DFT results

CuNi3Co2 in P4/mmm, No. 123 was studied in r2SCAN, where its bare plasma frequency ω_pl equals 6.77 eV, its rms Fermi velocity ⟨v_F²⟩^(1/2) equals 5.18 ×10⁵ m/s, its figure of merit ρ_0λ equals 6.88 ×10⁻¹⁶ Ω m², its lowest Drude plasma frequency equals 6.58 eV, its maximum plasma energy ħω_p equals 6.86 eV and its product of resistivity and electron mean free path along the most favourable axis equals 6.20 ×10⁻¹⁶ Ω m².
Within r2SCAN, Cu3Ni4V in I4/mmm, No. 139 is found to have a bare plasma frequency ω_pl of 3.48 eV, an rms Fermi velocity ⟨v_F²⟩^(1/2) of 2.50 ×10⁵ m/s, a figure of merit ρ_0λ of 11.7 ×10⁻¹⁶ Ω m², a lowest Drude plasma frequency of 3.43 eV, a maximum plasma energy ħω_p of 3.57 eV and a product of resistivity and electron mean free path along the most favourable axis of 11.4 ×10⁻¹⁶ Ω m².
Ga2Au3Ag3 in Cmcm, No. 63 was studied in r2SCAN, where its bare plasma frequency ω_pl equals 5.57 eV, its rms Fermi velocity ⟨v_F²⟩^(1/2) equals 8.69 ×10⁵ m/s, its figure of merit ρ_0λ equals 14.6 ×10⁻¹⁶ Ω m², its lowest Drude plasma frequency equals 4.87 eV, its maximum plasma energy ħω_p equals 6.27 eV and its product of resistivity and electron mean free path along the most favourable axis equals 12.0 ×10⁻¹⁶ Ω m².
ordered Ga0.1875Al0.8125 in Amm2, No. 38 was studied in r2SCAN, where its bare plasma frequency ω_pl equals 10.25 eV, its rms Fermi velocity ⟨v_F²⟩^(1/2) equals 13.2 ×10⁵ m/s, its figure of merit ρ_0λ equals 6.55 ×10⁻¹⁶ Ω m², its lowest Drude plasma frequency equals 9.98 eV, its maximum plasma energy ħω_p equals 10.45 eV and its product of resistivity and electron mean free path along the most favourable axis equals 6.37 ×10⁻¹⁶ Ω m².
Within r2SCAN, Ga2AgPt9 in P4/mmm, No. 123 is found to have a bare plasma frequency ω_pl of 4.67 eV, an rms Fermi velocity ⟨v_F²⟩^(1/2) of 3.56 ×10⁵ m/s, a figure of merit ρ_0λ of 9.26 ×10⁻¹⁶ Ω m², a lowest Drude plasma frequency of 3.96 eV, a maximum plasma energy ħω_p of 4.99 eV and a product of resistivity and electron mean free path along the most favourable axis of 8.10 ×10⁻¹⁶ Ω m².
Within r2SCAN, Cu5Pd6Se in Immm, No. 71 is found to have a bare plasma frequency ω_pl of 3.12 eV, an rms Fermi velocity ⟨v_F²⟩^(1/2) of 3.96 ×10⁵ m/s, a figure of merit ρ_0λ of 21.0 ×10⁻¹⁶ Ω m², a lowest Drude plasma frequency of 2.85 eV, a maximum plasma energy ħω_p of 3.52 eV and a product of resistivity and electron mean free path along the most favourable axis of 17.1 ×10⁻¹⁶ Ω m².
Ga2Pd8Si in C2/m, No. 12 was studied in r2SCAN, where its bare plasma frequency ω_pl equals 4.05 eV, its rms Fermi velocity ⟨v_F²⟩^(1/2) equals 5.50 ×10⁵ m/s, its figure of merit ρ_0λ equals 17.2 ×10⁻¹⁶ Ω m², its lowest Drude plasma frequency equals 3.60 eV, its maximum plasma energy ħω_p equals 4.54 eV and its product of resistivity and electron mean free path along the most favourable axis equals 13.9 ×10⁻¹⁶ Ω m².
Within r2SCAN, Pd5Mg2Te in Pbam, No. 55 is found to have a bare plasma frequency ω_pl of 3.84 eV, an rms Fermi velocity ⟨v_F²⟩^(1/2) of 4.55 ×10⁵ m/s, a figure of merit ρ_0λ of 16.4 ×10⁻¹⁶ Ω m², a lowest Drude plasma frequency of 3.73 eV, a maximum plasma energy ħω_p of 3.91 eV and a product of resistivity and electron mean free path along the most favourable axis of 15.5 ×10⁻¹⁶ Ω m².
Mn3W3C in Fd-3m, No. 227 was studied in r2SCAN, where its bare plasma frequency ω_pl equals 1.91 eV, its rms Fermi velocity ⟨v_F²⟩^(1/2) equals 2.30 ×10⁵ m/s, its figure of merit ρ_0λ equals 34.9 ×10⁻¹⁶ Ω m² and its degree of spin polarization of the current equals 5 %.
NbMgSrBaO6 in F-43m, No. 216 was studied in r2SCAN, where its bare plasma frequency ω_pl equals 1.80 eV, its rms Fermi velocity ⟨v_F²⟩^(1/2) equals 2.09 ×10⁵ m/s, its figure of merit ρ_0λ equals 32.7 ×10⁻¹⁶ Ω m² and its degree of spin polarization of the current equals -100 %.
Within r2SCAN, Ni2Cu3In in P6/mmm is found to have a bare plasma frequency ω_pl of 5.14 eV, an rms Fermi velocity ⟨v_F²⟩^(1/2) of 5.32 ×10⁵ m/s, a figure of merit ρ_0λ of 10.4 ×10⁻¹⁶ Ω m², a lowest Drude plasma frequency of 5.11 eV, a maximum plasma energy ħω_p of 5.15 eV and a product of resistivity and electron mean free path along the most favourable axis of 10.1 ×10⁻¹⁶ Ω m².
Within r2SCAN, AlCoPu in Amm2, No. 38 is found to have a bare plasma frequency ω_pl of 1.30 eV, an rms Fermi velocity ⟨v_F²⟩^(1/2) of 1.41 ×10⁵ m/s, a figure of merit ρ_0λ of 44.8 ×10⁻¹⁶ Ω m², a lowest Drude plasma frequency of 1.13 eV, a maximum plasma energy ħω_p of 1.58 eV and a product of resistivity and electron mean free path along the most favourable axis of 30.3 ×10⁻¹⁶ Ω m².
Pd3Ca4Si in Pmm2, No. 25 was studied in r2SCAN, where its bare plasma frequency ω_pl equals 3.32 eV, its rms Fermi velocity ⟨v_F²⟩^(1/2) equals 4.71 ×10⁵ m/s, its figure of merit ρ_0λ equals 23.3 ×10⁻¹⁶ Ω m², its lowest Drude plasma frequency equals 1.51 eV, its maximum plasma energy ħω_p equals 4.22 eV and its product of resistivity and electron mean free path along the most favourable axis equals 16.0 ×10⁻¹⁶ Ω m².
Sn2PdSr in Cmcm, No. 63 was studied in r2SCAN, where its bare plasma frequency ω_pl equals 4.31 eV, its rms Fermi velocity ⟨v_F²⟩^(1/2) equals 7.53 ×10⁵ m/s, its figure of merit ρ_0λ equals 20.9 ×10⁻¹⁶ Ω m², its lowest Drude plasma frequency equals 4.05 eV, its maximum plasma energy ħω_p equals 4.47 eV and its product of resistivity and electron mean free path along the most favourable axis equals 18.5 ×10⁻¹⁶ Ω m².
CuPd6Mn in P4/mmm, No. 123 was studied in r2SCAN, where its bare plasma frequency ω_pl equals 4.62 eV, its rms Fermi velocity ⟨v_F²⟩^(1/2) equals 3.51 ×10⁵ m/s, its figure of merit ρ_0λ equals 10.2 ×10⁻¹⁶ Ω m², its lowest Drude plasma frequency equals 4.25 eV, its maximum plasma energy ħω_p equals 4.80 eV and its product of resistivity and electron mean free path along the most favourable axis equals 9.57 ×10⁻¹⁶ Ω m².
ZnIn14Ga in Cmmm was studied in r2SCAN, where its bare plasma frequency ω_pl equals 8.89 eV, its rms Fermi velocity ⟨v_F²⟩^(1/2) equals 13.9 ×10⁵ m/s, its figure of merit ρ_0λ equals 9.07 ×10⁻¹⁶ Ω m², its lowest Drude plasma frequency equals 8.51 eV, its maximum plasma energy ħω_p equals 9.33 eV and its product of resistivity and electron mean free path along the most favourable axis equals 8.26 ×10⁻¹⁶ Ω m².